Simulation summary

Task: estimate the r²SCAN result for Zr4C3P (space group P63/mmc).
Answer: unit cell volume 230.7 Å³ and number of formula units Z 2

Task: estimate the PET-MAD-S 1.6 (machine-learned potential) result for CdAg3Y4 (space group P4/mmm).
Answer: unit cell volume 195.5 Å³ and number of atoms in the cell 8

Q: What does r2SCAN+rVV10 give for SrZrNi2As2 (space group P-3m1)?
A: The unit cell volume is 109.9 Å³ and the number of atoms in the cell is 6.

Q: What does r²SCAN give for Ca4Os6O19 (space group I23)?
A: The unit cell volume (Z = 2) is 744.1 Å³ and the volume per atom is 12.83 Å³.

Task: estimate the PBEsol result for ScRbTe2 (space group P63/mmc).
Answer: unit cell volume (Z = 2) 262.2 Å³

Task: estimate the PET-OMAD-S (machine-learned potential) result for β-gallium(III) selenide.
Answer: unit cell volume 486.5 Å³ and number of formula units Z 4

Q: What does r²SCAN give for Pt8As (space group I4/mmm)?
A: The unit cell volume is 277.2 Å³, the number of atoms in the cell is 18 and the volume per atom is 15.40 Å³.

Task: estimate the PBEsol result for InBi2N3 (space group Immm).
Answer: unit cell volume 183.1 Å³ and number of atoms in the cell 12